DFT results

According to r2SCAN+rVV10, AgBaSb in R3m has a Ba 5p orbital occupancy per atom of 6.0, an occupied Ba 5p band centre relative to the VBM of -14.13 eV, an Ag 4d orbital occupancy per atom of 9.9, an occupied Ag 4d band centre relative to the VBM of -5.22 eV, a Sb 5s orbital occupancy per atom of 1.8 and an occupied Sb 5s band centre relative to the VBM of -9.32 eV.